{"compound": "tetragonal Ta₅Nb₄Ru", "space_group": "P4/mmm", "method": "r2SCAN", "elastic constant C11 [GPa]": 288, "elastic constant C12 [GPa]": 177, "elastic constant C13 [GPa]": 155, "elastic constant C33 [GPa]": 287, "elastic constant C44 [GPa]": 54.9, "elastic constant C66 [GPa]": 58.0}
{"compound": "orthorhombic LuNiGe₂", "space_group": "Immm", "method": "r2SCAN", "elastic constant C44 [GPa]": 66.6, "elastic constant C55 [GPa]": 46.0, "elastic constant C66 [GPa]": 61.7}
{"compound": "orthorhombic Y₂AgIn₂", "space_group": "Amm2", "method": "r2SCAN", "elastic constant C11 [GPa]": 81.0, "elastic constant C12 [GPa]": 44.5, "elastic constant C13 [GPa]": 48.5, "elastic constant C22 [GPa]": 128, "elastic constant C23 [GPa]": 54.7, "elastic constant C33 [GPa]": 107}
{"compound": "L-LiTa₃O₈", "method": "r2SCAN", "elastic constant C46 [GPa]": -3.0}
{"compound": "triclinic C₁₆H₂₆N₂O₇", "space_group": "P1", "method": "r²SCAN+rVV10", "elastic constant C44 [GPa]": 6.2, "elastic constant C55 [GPa]": 5.7, "elastic constant C66 [GPa]": 6.0, "elastic constant C14 [GPa]": -0.1, "elastic constant C15 [GPa]": 0.5, "elastic constant C16 [GPa]": 5.4}
{"compound": "Sr(VO)2(PO4)2·4H2O", "space_group": "Cc", "method": "r²SCAN+U", "elastic constant C46 [GPa]": 1.4}
{"compound": "rhombohedral MgMnAu₄Al₂", "space_group": "R3̄m", "method": "r2SCAN", "elastic constant C11 [GPa]": 185, "elastic constant C12 [GPa]": 100, "elastic constant C13 [GPa]": 85.1, "elastic constant C33 [GPa]": 202, "elastic constant C44 [GPa]": 28.6, "elastic constant C14 [GPa]": -19.7}
{"compound": "tetragonal LaRhAgGa₂", "space_group": "P4/nmm", "method": "r2SCAN", "elastic constant C11 [GPa]": 151, "elastic constant C12 [GPa]": 72.4, "elastic constant C13 [GPa]": 76.1, "elastic constant C33 [GPa]": 117, "elastic constant C44 [GPa]": 29.6, "elastic constant C66 [GPa]": 43.2}